Crystal & Symmetry & Theory & Result \\
\hline
monoclinic Fe$_{2}$O$_{12}$Se$_{4}$Sr & P2/m, #10 & r²SCAN+U & field gradient Vzz (Sr) 2.41 ×10²¹ V/m²; field gradient's asymmetry (Sr) 0.94; quadrupole coupling size (Sr) 17.8 MHz; highest NQR line (Sr) 2.74 MHz \\
tetragonal CoPt$_{3}$Sc$_{2}$Si$_{4}$ & P-4m2, #115 & DFT-r2SCAN & field gradient Vzz (Sc) 1.87 ×10²¹ V/m²; field gradient's asymmetry (Sc) 0.15; quadrupole coupling size (Sc) 9.93 MHz; highest NQR line (Sc) 2.12 MHz; field gradient Vzz (Co) -4.40 ×10²¹ V/m²; field gradient's asymmetry (Co) 0.04 \\
monoclinic Br$_{6}$Cs$_{2}$SbTl & P2$_{1}$/c, #14 & r²SCAN+rVV10 & field gradient Vzz (Sb) 0.55 ×10²¹ V/m²; field gradient's asymmetry (Sb) 0.77; quadrupole coupling size (Sb) 7.27 MHz; highest NQR line (Sb) 2.00 MHz \\
tetragonal C$_{2}$LaMnNi & I-4m2, #119 & DFT-r2SCAN & field gradient Vzz (C) -1.01 ×10²¹ V/m²; field gradient's asymmetry (C) 0.39 \\
monoclinic HO$_{4}$STl & P2$_{1}$/m, #11 & DFT-r2SCAN & field gradient Vzz (Tl) -2.98 ×10²¹ V/m²; field gradient's asymmetry (Tl) 0.33; field gradient Vzz (H) 0.45 ×10²¹ V/m²; field gradient's asymmetry (H) 0.81; quadrupole coupling size (H) 0.031 MHz; highest NQR line (H) 0.030 MHz \\
Cs2Ac2ZrSe6 & C2/m & r²SCAN+rVV10 & field gradient Vzz (Zr) -0.87 ×10²¹ V/m²; field gradient's asymmetry (Zr) 0.91; quadrupole coupling size (Zr) 3.71 MHz; highest NQR line (Zr) 0.995 MHz \\
tetragonal Pd$_{9}$Pt$_{2}$Sb & P4/mmm, #123 & DFT-r2SCAN & field gradient Vzz (Sb) -3.55 ×10²¹ V/m²; field gradient's asymmetry (Sb) 0.00; quadrupole coupling size (Sb) 46.6 MHz; highest NQR line (Sb) 14.0 MHz \\
hexagonal AuGaSr & P-6m2, #187 & DFT-r2SCAN & field gradient Vzz (Sr) -2.28 ×10²¹ V/m²; field gradient's asymmetry (Sr) 0.00; quadrupole coupling size (Sr) 16.8 MHz; highest NQR line (Sr) 2.80 MHz; field gradient Vzz (Ga) 9.28 ×10²¹ V/m²; field gradient's asymmetry (Ga) 0.00 \\